[r2SCAN+rVV10] YNiTiS5 (No. 12): unit cell volume = 1172 Å³, number of formula units Z = 8, volume per atom = 18.31 Å³
[r2SCAN+rVV10] CsAgSnBr6 (No. 149): unit cell volume (9 atoms) = 346.8 Å³, volume per atom = 38.53 Å³
[r2SCAN+U] Ti18Ta2O41 (No. 5): cell volume V = 1387 Å³, number of atoms in the cell = 122
[AM05] CrN (I4/mmm): unit cell volume (Z = 2) = 33.65 Å³
[r2SCAN+rVV10] Ti4NiBe (No. 65): unit cell volume (12 atoms) = 172.7 Å³
[GFN1-xTB (tight binding)] Mo3Se3S2Te (Cm) (remark: doubtful: it relaxed to a cell whose proportions differ from the given one's by over 8%): unit-cell volume (Z = 2) = 342.6 Å³
[r2SCAN+rVV10] CuAsSe2 (No. 62): unit-cell volume (16 atoms) = 348.1 Å³, volume per atom = 21.76 Å³
[hybrid DFT (HSE06)] Ti2GeO6 (C2): volume of the unit cell (18 atoms) = 320.6 Å³, volume per atom = 17.81 Å³
[rVV10] BiTeF (No. 156): volume of the unit cell = 77.50 Å³, number of formula units Z = 1
[PET-OMAD-S (machine-learned potential)] Si2CGe (No. 156): volume of the conventional unit cell (Z = 3) = 180.1 Å³
[DFT (r2SCAN)] Y3PTe2 (No. 164): unit cell volume (Z = 1) = 162.5 Å³, volume per atom = 27.09 Å³
[DFT (r2SCAN)] Fr3Cs3H2Br4 (No. 12): unit-cell volume (Z = 2) = 1078 Å³
[MACE-MPA-0 (machine-learned potential)] zinc-blende ZnO: volume of the conventional unit cell (8 atoms) = 99.40 Å³
[r2SCAN+U] LiPdCrO4 (No. 91): conventional cell volume (28 atoms) = 294.8 Å³
[rev-vdW-DF2] ruthenium (No. 166): cell volume V (hexagonal axes, 9 atoms) = 124.2 Å³
[revPBE+D3] GeSiC2 (No. 186): unit cell volume = 90.70 Å³, number of formula units Z = 2
[r2SCAN+D3(BJ)] molybdenum sulfide selenide (No. 12): volume of the conventional unit cell (Z = 8) = 461.7 Å³
[DFT (r2SCAN)] Mo3Ru3H4 (P3m1): conventional cell volume (Z = 1) = 94.70 Å³
[r2SCAN+rVV10] BeZn3SeTe3 (No. 25): volume of the conventional unit cell = 200.9 Å³, number of atoms in the cell = 8
[DFT (r2SCAN)] Mn3FeS4 (P-43m): unit cell volume (8 atoms) = 176.8 Å³
[hybrid DFT (HSE06)] BeB2C2 (No. 44): cell volume V (20 atoms) = 155.6 Å³
[rev-vdW-DF2] Hg4Se3S (Cc): volume of the unit cell = 850.7 Å³, number of atoms in the cell = 32, volume per atom = 26.58 Å³
[DFT-PBEsol] CuAu2 (No. 12): conventional cell volume (12 atoms) = 183.1 Å³
[r2SCAN-L] orthorhombic BaBr2 (Pnma): cell volume V = 410.0 Å³, number of atoms in the cell = 12